Sn6Ir4Ba (I-42m) by r2SCAN → interband ε2 (0.5 eV) 15, interband ε2 (0.75 eV) 7.2, interband ε2 (1 eV) 8.2, interband ε2 (1.25 eV) 8.0, interband ε2 (1.5 eV) 7.5, interband ε2 (2 eV) 16
Cu2Mg4Ca3 (C2/m) by r2SCAN → interband ε2 (0.5 eV) 103, interband ε2 (0.75 eV) 67, interband ε2 (1 eV) 35, interband ε2 (1.25 eV) 21, interband ε2 (1.5 eV) 14, interband ε2 (2 eV) 8.0
Bi2SnSe (P21/m) by r²SCAN+rVV10 → interband ε2 (0.5 eV) 61, interband ε2 (0.75 eV) 32, interband ε2 (1 eV) 21, interband ε2 (1.25 eV) 17, interband ε2 (1.5 eV) 17, interband ε2 (2 eV) 14
CoNi3 (I4/mmm) by r2SCAN → interband ε2 (0.5 eV) 59, interband ε2 (0.75 eV) 48, interband ε2 (1 eV) 33, interband ε2 (1.25 eV) 28, interband ε2 (1.5 eV) 29, interband ε2 (2 eV) 25